First-principles data

HfAuAl (P63mc) / PBEsol, harmonic / PBEsol ⟨F⟩ of Au 140 N/m